Simulation summary

When the (210) surface plane of cubic NiRbF₃ (Pm3̄m, cubic) (half a layer of RbF termination above NiF₂) is calculated with r2SCAN+U, the occupied surface-state energy relative to the VBM is 0.50 eV, the depth of empty surface states below the conduction band minimum is 1.24 eV and the scalar surface stress ½ Tr f (positive if tensile) is 0.0 N/m. We ran r2SCAN meta-GGA on the (112̄0) surface plane of SiC (P3m1, trigonal) (SiC termination above SiC) and found that its occupied surface-state energy relative to the VBM is 0.42 eV, its depth of empty surface states below the conduction band minimum is 0.63 eV and its scalar surface stress ½ Tr f (positive if tensile) is -1.2 N/m. When the (110) surface of RbSm3F10 (Fm-3m) (ending in F (out of 5 F) over 2 F, 2 Sm, 4 F (out of 5 F) and Rb2Sm2F6) is calculated with r2SCAN meta-GGA (remark: 4f levels left out), the occupied surface-state energy relative to the VBM is 0.19 eV, the depth of empty surface states below the conduction band minimum is 0.59 eV and the scalar surface stress ½ Tr f (positive if tensile) is 0.9 N/m. When the (101) surface plane of orthorhombic PbBr₂ (Br termination above Pb) is calculated with r2SCAN+rVV10, the occupied surface-state energy relative to the VBM is 0.20 eV, the depth of empty surface states below the conduction band minimum is 0.24 eV and the scalar surface stress ½ Tr f (positive if tensile) is 0.4 N/m. We ran r2SCAN meta-GGA on the (110) surface plane of Al₄MgO₇ (C2/c, monoclinic) (O termination above Al) and found that its occupied surface-state energy relative to the VBM is 0.80 eV, its depth of empty surface states below the conduction band minimum is 0.81 eV and its scalar surface stress ½ Tr f (positive if tensile) is -0.2 N/m. We ran r2SCAN meta-GGA on the (001) surface plane of CuErSrS₃ (Cmcm, orthorhombic) (half a layer of SrCuS termination above S) (remark: 4f levels left out) and found that its occupied surface-state energy relative to the VBM is 0.42 eV and its scalar surface stress ½ Tr f (positive if tensile) is -0.2 N/m. When the (010) surface of KAlH4P4O14 (P-1) (ending in half a plane of KH2 over O) is calculated with r2SCAN+rVV10, the occupied surface-state energy relative to the VBM is 0.16 eV and the scalar surface stress ½ Tr f (positive if tensile) is 0.0 N/m. We ran r2SCAN meta-GGA on the (201̄) surface plane of Zn₂K₂Si₈O₁₉ (C2, monoclinic) (O termination above Zn and O) and found that its occupied surface-state energy relative to the VBM is 0.83 eV, its depth of empty surface states below the conduction band minimum is 0.15 eV and its scalar surface stress ½ Tr f (positive if tensile) is -0.2 N/m. We ran r2SCAN+U on the (001) surface plane of AlFeMgO₄ (P4₁22, tetragonal) (half a layer of Mg termination above O) and found that its occupied surface-state energy relative to the VBM is 0.37 eV and its scalar surface stress ½ Tr f (positive if tensile) is 1.6 N/m. When the (110) surface plane of normal spinel TiMg₂O₄ (half a layer of MgO₂ termination above MgTiO₂) is calculated with r2SCAN meta-GGA, the occupied surface-state energy relative to the VBM is 0.70 eV, the depth of empty surface states below the conduction band minimum is 0.20 eV and the scalar surface stress ½ Tr f (positive if tensile) is -0.5 N/m. When the (101) surface plane of AgBaSF (P4/nmm, tetragonal) (S termination above AgF) is calculated with r2SCAN meta-GGA, the occupied surface-state energy relative to the VBM is 0.49 eV and the scalar surface stress ½ Tr f (positive if tensile) is 0.2 N/m. We ran r2SCAN meta-GGA on the (101) surface plane of TiAgLaO₄ (P4/nmm, tetragonal) (O termination above La) and found that its occupied surface-state energy relative to the VBM is 0.23 eV, its depth of empty surface states below the conduction band minimum is 0.14 eV and its scalar surface stress ½ Tr f (positive if tensile) is 0.6 N/m. We ran r2SCAN meta-GGA on the (010) surface plane of RuBa₂F₈ (C2/m, monoclinic) (2 F termination above Ba₂RuF₄) and found that its occupied surface-state energy relative to the VBM is 0.44 eV and its scalar surface stress ½ Tr f (positive if tensile) is 0.4 N/m. We ran r2SCAN meta-GGA on the (100) surface plane of ZrCaSiO₅ (C2/c, monoclinic) (O termination above O and CaZrSiO) and found that its occupied surface-state energy relative to the VBM is 0.62 eV and its scalar surface stress ½ Tr f (positive if tensile) is 2.1 N/m. When the (001) surface plane of TaLiO₃ (Pnma, orthorhombic) (O (out of 3 O) termination above half a layer of Li, Ta, 3 O, 2 O (out of 3 O) and Ta) is calculated with r2SCAN meta-GGA, the occupied surface-state energy relative to the VBM is 0.58 eV and the scalar surface stress ½ Tr f (positive if tensile) is -3.2 N/m. We ran r2SCAN meta-GGA on the (001) surface plane of Nb₃InO₉ (P2₁, monoclinic) (2 O termination above In, O and O) and found that its occupied surface-state energy relative to the VBM is 0.38 eV and its scalar surface stress ½ Tr f (positive if tensile) is -1.5 N/m.